Re2TcRh2 in R3m was studied in r²SCAN, where its ρ equals 15.83 g/cc, its energy of cohesion equals 6.55 eV/atom and its DOS at EF equals 0.78 per eV per atom.
SrFeScO4 in Pmn21 was studied in r2SCAN+U+rVV10, where its ρ equals 3.88 g/cc.
Within PBE, ZrNb2B4 in Immm is found to have a ρ of 6.94 g/cc, an energy relative to competing phases of 21 meV per atom, an energy of cohesion of 7.33 eV/atom and a DOS at EF of 0.16 per eV per atom.
α-dicobalt silicide was studied in r²SCAN, where its ρ equals 7.74 g/cc, its energy of cohesion equals 5.02 eV/atom and its DOS at EF equals 0.47 per eV per atom. As measured, Co2Si (Pnma) has a density of 7.43 g/cm³ (orthorhombic).
Within r2SCAN+U, MnSeO4·H2O in C2/c is found to have a ρ of 3.45 g/cc and an energy relative to competing phases of 22 meV per atom. As measured, MnSeO4·H2O (C2/c) has a density of 3.48 g/cm³ (kieserite type, X-ray density).
Within r²SCAN, Li3Zn2B2O5(BO3) in Cm is found to have a ρ of 3.34 g/cc and an energy of cohesion of 5.35 eV/atom.
RhAs3 in Im-3 was studied in r²SCAN, where its ρ equals 7.09 g/cc, its energy relative to competing phases equals -68 meV per atom, its energy of cohesion equals 4.01 eV/atom and its DOS at EF equals 0.01 per eV per atom. In experiments on RhAs3 (Im-3), the density is 7.21 g/cm³ (skutterudite, 298 K, X-ray density).
Within r²SCAN, Cs3InH6 in C2/m is found to have a ρ of 3.92 g/cc, an energy relative to competing phases of 28 meV per atom and an energy of cohesion of 2.03 eV/atom.
Within r²SCAN, gallium orthotantalate (GaTaO4) in Pnc2 is found to have a ρ of 8.19 g/cc, an energy relative to competing phases of 27 meV per atom and an energy of cohesion of 6.35 eV/atom.
Within r²SCAN, B20 MnSi in P213 is found to have a ρ of 5.83 g/cc, an energy relative to competing phases of -16 meV per atom, an energy of cohesion of 4.28 eV/atom and a DOS at EF of 0.25 per eV per atom. Experimentally, it has a density of 5.98 g/cm³ (cubic).
NCl5 in R3m was studied in r2SCAN+D3, where its ρ equals 2.07 g/cc.
La2MgP2 in I4/mmm was studied in r²SCAN, where its ρ equals 4.28 g/cc, its energy of cohesion equals 4.59 eV/atom and its DOS at EF equals 0.26 per eV per atom.
cuprous phosphide (Cu3P) in P63/mmc was studied in r²SCAN, where its ρ equals 7.38 g/cc, its energy relative to competing phases equals 83 meV per atom, its energy of cohesion equals 3.78 eV/atom and its DOS at EF equals 0.07 per eV per atom. In the lab, Cu3P (P63cm) shows a density of 7.147 g/cm³.
SrMgPd in Pnma was studied in PBE, where its ρ equals 4.76 g/cc, its energy relative to competing phases equals -24 meV per atom, its energy of cohesion equals 2.83 eV/atom and its DOS at EF equals 0.41 per eV per atom.
Mg2NCl in P3m1 was studied in r²SCAN, where its ρ equals 2.75 g/cc and its energy of cohesion equals 3.75 eV/atom.
Within r2SCAN+rVV10, SnRuS in P21/c is found to have a ρ of 7.74 g/cc and an energy of cohesion of 4.80 eV/atom.
YRh3Se in Pm-3m (ISPIN = 1) was studied in r²SCAN, where its ρ equals 8.26 g/cc, its energy of cohesion equals 4.84 eV/atom and its DOS at EF equals 1.03 per eV per atom.
Within r2SCAN+rVV10, caesium hexachlorogermanate (Cs2GeCl6) in Fm-3m is found to have a ρ of 3.50 g/cc, an energy relative to competing phases of -62 meV per atom and an energy of cohesion of 3.24 eV/atom. Measurements on Cs2GeCl6 (Fm-3m) find a density of 3.45 g/cm³ ((NH4)2PtCl6 type, single crystal).
Within PBEsol, CsCl-type YZn (-1.5% uniaxial deformation along [001]) is found to have a ρ of 5.891 g/cc, a ⟨dNN⟩ of 3.046 Å, a shortest center-to-vertex distance in the Y coordination polyhedron of 3.046 Å, a longest Y bond length in the first coordination shell of 3.046 Å and a strain averaged over the two transverse directions of 0.554 %.
FeCoP2 in Pmn21 was studied in r²SCAN, where its ρ equals 6.58 g/cc, its energy relative to competing phases equals 1 meV per atom, its energy of cohesion equals 4.52 eV/atom and its DOS at EF equals 0.24 per eV per atom.
Within r²SCAN, LiMnIO6 in R-3 is found to have a ρ of 4.47 g/cc, an energy relative to competing phases of 48 meV per atom and an energy of cohesion of 3.75 eV/atom.
K2AgSbS4 in I-4 was studied in r²SCAN, where its ρ equals 3.18 g/cc, its energy relative to competing phases equals 13 meV per atom and its energy of cohesion equals 3.14 eV/atom.
Ba2FeRhO6 in R-3m was studied in r2SCAN+U, where its ρ equals 6.49 g/cc and its DOS at EF equals 0.20 per eV per atom.
Cu8P in I4/mmm was studied in r²SCAN, where its ρ equals 8.60 g/cc, its energy relative to competing phases equals 46 meV per atom, its energy of cohesion equals 3.83 eV/atom and its DOS at EF equals 0.31 per eV per atom.